{"formula": "YPt2Ag", "sg": "P4/mmm", "xc": "r2SCAN meta-GGA", "states at the Fermi level per eV per atom of its element (Y 4d)": 0.11, "states at the Fermi level per eV per atom of its element (Pt 5d)": 0.057, "states at the Fermi level per eV per atom of its element (Ag 4d)": 0.045}
{"formula": "MgCd2SSe2", "sg": "Cmc21", "case": "(010) surface, 10.9 Å film", "xc": "TASK", "surface electron affinity [eV]": 3.0}
{"formula": "PdAg", "sg": "Fd-3m", "xc": "revTPSS", "remark": "doubtful", "density of states within about 0.2 eV of the Fermi level [states/eV per atom]": 0.517}
{"formula": "NiZn on 6H-SiC(000-1)", "xc": "r²SCAN with HSE06 band edges", "remark": "this method failed its lab check", "electron barrier [eV]": 0.87, "hole barrier [eV]": 2.04}